{"formula": "Ca2 Hf1 O4", "sg": "No. 55", "case": "native oxygen interstitial, in the growth regime where the defect forms most readily", "xc": "r2SCAN with HSE06 band edges", "remark": "further charges may be stable", "defect formation energy at mid-gap [eV]": 1.07}